Calculated properties

r2SCAN predicts that Ta3C2 [P63/mmc] has a unit cell volume (10 atoms) of 132.8 Å³.
r2SCAN gives Mn2CoSi3 [P6_3/mcm] a cell volume V of 143.8 Å³, a number of atoms in the cell of 12 and a volume per atom of 11.98 Å³.
r2SCAN gives Mg3Rh3Si8 [F-43m] a unit cell volume of 1802 Å³ and a number of formula units Z of 8.
r2SCAN+U+rVV10 gives Cs3Cu2CdBr9 [P-3m1] a cell volume V (Z = 1) of 440.6 Å³.
PBE gives InCr5Te8 [C2/m] a unit-cell volume (28 atoms) of 744.5 Å³ and a volume per atom of 26.59 Å³.
PBE predicts that LaLuTa2O8 [C2] has a conventional cell volume (24 atoms) of 312.3 Å³.
r2SCAN+D3(BJ)-ATM+SOC gives RbKLiRhH6 [P3m1] a volume of the conventional unit cell (Z = 1) of 140.6 Å³ and a volume per atom of 14.06 Å³.
HSE06 predicts that RbNaBr2 [R-3m] has a unit cell volume (hexagonal axes) of 408.5 Å³, a number of formula units Z of 3 and a volume per atom of 34.04 Å³.
MACE-MPA-0 (machine-learned potential) gives SnAl [P6_3/mmc] a cell volume (4 atoms) of 115.9 Å³.
HSE06 gives CaMg2P2 [P-3m1] a unit cell volume (Z = 1) of 107.8 Å³.
r2SCAN gives Mg3Ga8As10 [P3m1] a cell volume of 483.2 Å³, a number of atoms in the cell of 21 and a volume per atom of 23.01 Å³.
r2SCAN+U gives Ni2MnFe3(PO4)6 [R3] a unit-cell volume (hexagonal axes) of 1269 Å³ and a number of atoms in the cell of 108.
r2SCAN gives Mn3Co4Ga [P4/mmm] a volume of the conventional unit cell (Z = 1) of 91.57 Å³.
r2SCAN predicts that Co5Ir3P4 [P-4m2] has a cell volume (12 atoms) of 148.6 Å³ and a volume per atom of 12.38 Å³.
r2SCAN+rVV10 gives orthorhombic Cu3SnS4 a unit-cell volume (Z = 2) of 303.2 Å³ and a volume per atom of 18.95 Å³.
PBE predicts that GaBAl2N2P2 [Pm] has a unit cell volume (Z = 1) of 108.3 Å³ and a volume per atom of 13.53 Å³.
AM05 gives Sb2V2P3Cl3 [Pmm2] a cell volume (10 atoms) of 220.5 Å³ and a volume per atom of 22.05 Å³.
r2SCAN predicts that La2Zn3Hg3Si2 [C2] has a unit cell volume (20 atoms) of 420.8 Å³.
r2SCAN gives Ac4As3S [Cmmm] a conventional cell volume (Z = 2) of 514.1 Å³.
PET-OMat-S (machine-learned potential) predicts that Pb2HfTiO6 [R3m] has a conventional cell volume (hexagonal axes) of 409.4 Å³ and a number of formula units Z of 3.
PBEsol predicts that Ta3Nb4VC8 [Cm] has a volume of the unit cell (32 atoms) of 354.3 Å³.
PBE gives Sc3Co9Sn3Si2 [P-62m] a conventional cell volume (Z = 1) of 241.7 Å³.
PW91 predicts that Zn6S3SeTe2 [P3m1] has a volume of the unit cell (Z = 1) of 282.1 Å³.
r2SCAN+rVV10 predicts that Li2Sr2Ca2Ge2Te4Se3 [R-3m] has a cell volume V (hexagonal axes) of 1236 Å³, a number of atoms in the cell of 45 and a volume per atom of 27.46 Å³.
r2SCAN predicts that Ti2NbB4 [Immm] has a cell volume V of 139.0 Å³ and a number of atoms in the cell of 14.
PBEsol gives ZnTe a volume of the unit cell of 223.2 Å³ and a number of formula units Z of 4.
PBEsol predicts that wurtzite AlSb [P63mc] has a unit cell volume of 116.5 Å³, a number of atoms in the cell of 4 and a volume per atom of 29.12 Å³.
r2SCAN predicts that Cu2CoGeS4 [I-42m] has a unit cell volume (16 atoms) of 290.2 Å³.
r2SCAN gives Ho2CrO6 [C2/c] a unit cell volume of 897.1 Å³ and a number of formula units Z of 8.
MACE-MPA-0 (machine-learned potential) gives GdTi2Ir2 [I4/mmm] a volume of the unit cell (10 atoms) of 196.6 Å³ and a volume per atom of 19.66 Å³.
LDA predicts that K4GaBr5 [I4] has a unit cell volume of 623.9 Å³ and a number of atoms in the cell of 20.
MACE-MPA-0 (machine-learned potential) predicts that Mn2FeCoAl8 [I4/mmm] has a unit cell volume (Z = 2) of 304.6 Å³ and a volume per atom of 12.69 Å³.